DFT results

formula  space group  case  method  remark  result
tetragonal LaNiPdSb$_{2}$  P4/nmm  -  r2SCAN  -  ρ 8.49 g/cm^3
R-3m NaHF2(01-12) on P2/c InTaO4(010), fit 2  -  -  r²SCAN+rVV10 with HSE06 band edges  -  valence band offset (NaHF$_{2}$ relative to InTaO$_{4}$) -3.32 eV; conduction band offset (NaHF$_{2}$ relative to InTaO$_{4}$) 0.734 eV
Pb$_{2}$As$_{2}$Te$_{5}$ homobilayer  -  -  r²SCAN+rVV10  this method failed a lab check: work of separation  energy per unit area required to separate the layers 0.355 J m⁻²
orthorhombic antimony selenobromide  Pnma  (101) facet  r²SCAN+rVV10  -  VBM depth below vacuum 6.02 eV
hexagonal Nb$_{4}$SnC$_{2}$Sb  P$\bar{6}$m2  -  r2SCAN  -  average volume per atom 15.9 Å^3/atom
Sc6Co2Al  Immm  -  r2SCAN  -  largest magnetic moment from the spin density integrated over an atomic sphere 0.33 Bohr magnetons
tetragonal Ag$_{2}$MgGeSe$_{4}$  I$\bar{4}$  electron carriers  HSE06 + spin-orbit coupling  -  Seebeck coefficient S at T = 600 K and doping concentration 1e+18 cm⁻³ -349 μV/K; Seebeck coefficient S at T = 600 K and doping concentration 1e+19 cm⁻³ -167 μV/K; Seebeck coefficient S at T = 600 K and doping concentration 1e+20 cm⁻³ -61 μV/K
tetragonal Ta$_{4}$HfW$_{5}$  P4/mmm  -  vdW-DF  doubtful: it includes the strain energy of another functional's geometry  formation energy from the elements -0.03 eV per atom